Computed values

r²SCAN gives Hf2FeB2 [P4/mbm] a sizes of spin moments (with spin-orbit coupling, Fe) of 1.00 μB.

r2SCAN+U gives RaFe₂(PO₄)₂ [No. 2] a sizes of spin moments (with spin-orbit coupling, Fe) of 3.48 μB.

r²SCAN gives V6InSn [Pm-3] a sizes of spin moments (with spin-orbit coupling, V) of 1.58 μB.

r²SCAN predicts that Cd2ZnPuO6 [R3] has a sizes of spin moments (with spin-orbit coupling, Pu) of 0.01 μB.